Computed values

1. Mn3Sb2 (R-3m), 121Sb Mössbauer spectrum: r2SCAN meta-GGA average isomer shift relative to InSb 0.19 mm/s
2. rhombohedral Sb₂SeBr (R3̄m, No. 166), recoil-free γ-ray resonance absorption by antimony-121: r2SCAN+rVV10 average isomer shift relative to InSb -5.45 mm/s
3. tetragonal La₂MgRh₃Sb₄ (P4̄m2, No. 115), recoil-free γ-ray resonance absorption by antimony-121: r2SCAN meta-GGA average isomer shift relative to InSb 1.63 mm/s